Calculated properties

formula & space group & theory & remark & result \\
\hline
Mn$_{9}$CoPt$_{2}$ & P$\bar{3}$m1 & PBEsol+SOC & not the ground state & net magnetic moment 3.22 μB per formula unit \\
cubic niobium-tin & - & optB86b-vdW & - & total magnetic moment per formula unit 0.00 μB \\
CaMgB$_{4}$ & P6/mmm & r2SCAN & - & total magnetic moment 0.00 μB per formula unit \\
CoRh2Pt & I-4m2 & WC & - & total spin moment 2.37 μB/formula unit \\
Mg2HgSe3 & Imm2 & r2SCAN & - & total magnetic moment 0.00 μB/formula unit \\
NaUOsO$_{6}$ & P$\bar{3}$1c & r2SCAN & - & total spin moment per formula unit 0.00 μB \\
MnPdTe & R3m & PBEsol & - & net magnetic moment 0.00 μB/formula unit \\
Hf$_{3}$BC$_{2}$ & R$\bar{3}$m & r2SCAN & - & net moment per formula unit 0.00 μB \\
Mn$_{3}$WO$_{6}$ & R$\bar{3}$ & r2SCAN & - & total magnetic moment per formula unit 0.00 μB \\
La$_{31}$SnO$_{32}$Se$_{8}$S$_{16}$ & Pmm2 & r2SCAN & - & total magnetic moment 0.00 μB per formula unit \\
Zn$_{8}$AlO$_{5}$(BO$_{3}$)$_{2}$(OH)$_{3}$ & C2 & r2SCANh & - & total spin moment per formula unit 0.00 μB \\
Fe3Pd & Pmmn & PBEsol & another spin order may be lower & total magnetic moment 8.21 μB per formula unit \\